* CuSrF6 in R-3m, (10-10) surface plane, F-terminated, with 2 F and SrCu beneath: DFT (r2SCAN) outward displacement of the outermost F atoms relative to the slab centre 0.03 Å
* Zn7Cu in P-6m2: DFT (r2SCAN) volume-normalized absorption cross section of a small nanosphere in water (400–700 nm) 5.7 μm²/μm³, volume-normalized absorption cross section of a small nanosphere in water (700–1350 nm) 4.3 μm²/μm³